Calculated properties

At the DFT-PBEsol level, the cadmium telluride CdTe shows a cell volume (Z = 4) of 273.3 Å³.